r²SCAN predicts that orthorhombic Sr$_3$Pd$_6$As$_4$P$_2$ [Immm, no. 71] has a small-sphere absorption in water over the 400–700 nm range of 21 μm²/μm³ and a small-sphere absorption in water over the 700–1350 nm range of 8.7 μm²/μm³. r²SCAN gives orthorhombic titanium niobium carbide Ti$_2$NbC$_3$ [Pnma, no. 62] an average imaginary part of the interband relative permittivity (800–2500 nm) of 10. r²SCAN predicts that rhombohedral Sr$_2$YNi$_9$ intermetallic [R-3m, no. 166] has a volume of 14.9 A^3/atom. HSE06 + spin-orbit coupling gives rhombohedral mercury cadmium telluride HgCd$_4$Te$_5$ [R3m, no. 160] an intrinsic electron or hole concentration at 600 K of 5e+15 per cm³ and an intrinsic electron or hole concentration at 900 K of 1.2e+17 per cm³. r2SCAN+rVV10 predicts that monoclinic cesium actinium bismuth selenide Cs$_3$AcBi$_2$Se$_6$ [C2/m, no. 12] has a shortest Bi–Se bond length of 2.98 Å, a shortest Ac–Se bond length of 3.10 Å and a shortest Cs–Se bond length of 3.53 Å. r²SCAN predicts that BaAg5Ga2 [Immm] has a CIELAB lightness L* of 89, an a* (CIELAB colour) of -1, a CIE b* of 10 and a CIELAB chroma C* of 10. r2SCAN + spin-orbit coupling gives orthorhombic ScNbPt$_2$Sn$_2$ intermetallic [Pmn2$_1$, no. 31] (remark: The undoped crystal's own electrons and holes change the coefficient by 10 μV/K or more up to 10¹⁸ per cm³ at 600 K and up to 10¹⁹ at 900 K, and the second set's often at heavier doping and lower temperature too. Those values, of which some even have their sign reversed, hang on the gap, and on giving electrons and holes the same relaxation time. HSE06 gives these bands a gap of 0.88 eV) an intrinsic c-axis thermopower at 300 K of -502 μV K⁻¹, an intrinsic c-axis thermopower at 600 K of -275 μV K⁻¹ and an intrinsic c-axis thermopower at 900 K of -198 μV K⁻¹. r²SCAN predicts that tetragonal Ba$_{15}$SrCa$_4$ intermetallic [P4/mmm, no. 123] has a convex hull distance ΔE$_{hull}$ of 21 meV per atom, a cohesive energy E$_c$ of 2.02 eV/atom and a density of 3.16 g/cm3.